Calculated properties

Task: estimate the r2SCAN+rVV10 result for a neutral missing Sr atom in AlGaSe4Sr in P4/nbm, No. 125 (in the strontium-rich limit).
Answer: total magnetic moment change ΔM 0.0 Bohr magnetons

Task: estimate the r2SCAN result for a neutral missing Zn atom in AsHO5Zn2 in P-1, No. 2 (Wyckoff 2i, x = 0.39, y = 0.75, z = 1.0, zinc-rich growth).
Answer: total magnetic moment change ΔM 0.0 Bohr magnetons

Q: What does r2SCAN+U give for a neutral missing O atom in O9SrV4 in P4/n, No. 85 (at (0.01, 0.67, 0.42), Wyckoff 8g, in the O-rich regime)?
A: The total magnetic moment change ΔM is 0.0 Bohr magnetons.

Task: estimate the r2SCAN+rVV10 result for a neutral Mo vacancy in MoO3-II in P21/m (Mo-rich).
Answer: total magnetic moment change ΔM 0.0 Bohr magnetons

Task: estimate the r2SCAN result for a neutral missing Zn atom in F6O6Sb4Zn3 in I-43m, No. 217 (in the zinc-rich limit).
Answer: total magnetic moment change ΔM 0.0 Bohr magnetons